| Crystal | Symmetry | Case | Functional | Remark | Result |
|---|---|---|---|---|---|
| Ag$_{2}$Cr$_{2}$AsS$_{6}$ | C2/m | - | DFT (r2SCAN) | - | antiferromagnetic ordering temperature 580 K; mean-field ordering temperature 1050 K; Curie–Weiss temperature 1050 K; magnon bandwidth W 323 meV |
| CaZnTi$_{2}$O$_{6}$ | C2/c | - | DFT (r2SCAN) | - | G-modulus 38.2 GPa; Young's modulus E 100 GPa; Poisson's ratio (μ) 0.31; D$_{calc}$ 3.61 g/cc; B 87.5 GPa; universal anisotropy 0.61 |
| Ba$_{2}$MgB$_{2}$S$_{6}$ | C2/m | - | DFT (r2SCAN) | - | energy offset between the first and second valence bands 0.06 eV |
| Ba2TiMnSe6 | P-3m1 | +1.5% biaxial strain in the (0001) plane | hybrid DFT (HSE06) | not the ground state | volume 26.8 Å3/atom |
| cesium hexafluorostannate(IV) (Cs$_{2}$SnF$_{6}$) | Fm$\bar{3}$m | - | DFT (PBEsol) | - | polycrystalline Poisson's ratio ν (Hill average) 0.311; polycrystalline longitudinal sound velocity 2.292 km/s; shear sound speed (polycrystalline) 1.200 km/s; Debye temperature derived from elastic moduli 144.8 K |
| Tm2Si2O7 | C2/m | holes | r2SCAN with spin–orbit coupling | - | Seebeck coefficient α for a doping density of 1e+18/cm³ at 900 K 848 uV/K; Seebeck coefficient α for a doping density of 1e+19/cm³ at 900 K 650 uV/K; Seebeck coefficient α for a doping density of 1e+20/cm³ at 900 K 452 uV/K; Seebeck coefficient α for a doping density of 1e+21/cm³ at 900 K 257 uV/K |
| Sc$_{3}$Sb$_{2}$Se | Immm | - | DFT (r2SCAN) | metallic, and in good metals electrons carry most of the heat | B/G 1.60; v$_{l}$ 5.06 km/s; sound velocity v$_{T}$ (shear mode) 2.95 km/s; average sound velocity 3.27 km/s; Debye temperature 339 K; minimum lattice thermal conductivity κ$_{min}$ 0.74 W/mK |
| ZrRhCu | Pnma | (103) facet | DFT (r2SCAN) | - | specific surface energy 1.79 J m⁻² |